Within rev-vdW-DF2, BiAsSe2Te (R-3m) is found to have a unit cell volume (hexagonal axes, 30 atoms) of 827.6 Å³ and a volume per atom of 27.59 Å³.
RaY2O2 (I4/mmm) was studied in r²SCAN+rVV10, where its unit cell volume (10 atoms) equals 293.1 Å³ and its volume per atom equals 29.31 Å³.
zinc-blende aluminum monophosphide (F-43m) was studied in DFT (PBE), where its unit cell volume equals 166.9 Å³, its number of atoms in the cell equals 8 and its volume per atom equals 20.86 Å³.
Zr2WMo3N6 (P312) was studied in DFT-LDA, where its unit cell volume equals 124.4 Å³ and its number of atoms in the cell equals 12.
Within PBE+D3(BJ), Ti2S3Se (P3m1) is found to have a unit cell volume (6 atoms) of 114.0 Å³.
potassium lithium sulphate (F-43m) was studied in DFT (PBEsol), where its unit cell volume (28 atoms) equals 448.3 Å³.
Within EAM (force field), AgCu (Cmmm) is found to have a unit cell volume of 237.5 Å³ and a number of formula units Z of 8.
Within PET-MAD-S 1.6+D3(BJ) (machine-learned potential), YSbI6 (R3) is found to have a unit cell volume (hexagonal axes, 24 atoms) of 1002 Å³.